Computed values

- Sn4CoOs (I422): SevenNet-0 (machine-learned potential) cell volume V (Z = 2) 235.8 Å³
- Cu2NbHf (C2): r2SCAN cell volume V (88 atoms) 1368 Å³, volume per atom 15.54 Å³
- chromium(III) carbodiimide (Cr2(CN2)3) (R-3c): r2SCAN cell volume V (hexagonal axes, Z = 6) 731.9 Å³, volume per atom 11.09 Å³
- Nb3MoC2N2 (P4/mmm): PBEsol cell volume V 84.43 Å³, number of formula units Z 1, volume per atom 10.55 Å³
- ZnPbTe2 (R-3m): PBE cell volume V (hexagonal axes) 349.1 Å³, number of atoms in the cell 12
- CaB2C2 (I4/mcm): HSE06 cell volume V 211.2 Å³, number of atoms in the cell 20, volume per atom 10.56 Å³
- CuNb2Hf (P4/mmm): MS-PBEl cell volume V (Z = 1) 69.01 Å³
- HfCu2 (P6/mmm): r2SCAN cell volume V 44.19 Å³, number of atoms in the cell 3
- Sc2Ru4GaAl (P4/mmm): r2SCAN cell volume V 118.2 Å³, number of atoms in the cell 8
- ordered Si1.5Ge1.5N4 (Pm): r2SCAN cell volume V 158.6 Å³, number of atoms in the cell 14
- dicalcium cuprate (Ca2CuO3) (Immm): MACE-MPA-0 (machine-learned potential) cell volume V 154.9 Å³, number of atoms in the cell 12, volume per atom 12.90 Å³
- In5SnSb3Te (P1): PBEsol cell volume V 351.6 Å³, number of atoms in the cell 10
- Ti4ZnIn3 (P4/mmm): r2SCAN cell volume V (8 atoms) 147.4 Å³
- orthorhombic SrSnO3 (Pnma): MACE-MPA-0+D3(BJ) (machine-learned potential) cell volume V (20 atoms) 268.9 Å³, volume per atom 13.45 Å³
- WTi2Si6 (C222): r2SCAN cell volume V 246.4 Å³, number of formula units Z 2
- AsSCl (P63mc): r²SCAN+D3(BJ) cell volume V 133.9 Å³, number of atoms in the cell 6